{"compound": "Mo₂VB₂", "space_group": "P4/mbm, No. 127", "method": "HISS+SOC", "unit-cell volume (Z = 2) [Å³]": 105.2}
{"compound": "BaSrOsH6", "space_group": "F-43m", "method": "MS1", "cell volume [Å³]": 487.2, "number of formula units Z": 4, "volume per atom [Å³]": 13.53}
{"compound": "Ca₄Sb₂S", "space_group": "I4/mmm, No. 139", "method": "DFT (LDA)", "cell volume V [Å³]": 403.5, "number of formula units Z": 2, "volume per atom [Å³]": 28.82}
{"compound": "Al₆TaW", "space_group": "C2/m, No. 12", "method": "DFT (r2SCAN)", "unit cell volume (16 atoms) [Å³]": 244.3}
{"compound": "Ni₃LiO₄", "space_group": "Pm-3m, No. 221", "method": "DFT (r2SCAN)", "cell volume [Å³]": 67.76, "number of atoms in the cell": 8, "volume per atom [Å³]": 8.470}
{"compound": "Ta₄SiC₂", "space_group": "Cmcm, No. 63", "method": "DFT (PBEsol)", "unit cell volume [Å³]": 371.0, "number of formula units Z": 4}
{"compound": "CrV", "space_group": "Fd-3m, No. 227", "method": "DFT (r2SCAN)", "unit cell volume [Å³]": 198.2, "number of formula units Z": 8}
{"compound": "ScOs2", "space_group": "P63/mmc", "method": "LAK", "conventional cell volume [Å³]": 202.2, "number of atoms in the cell": 12}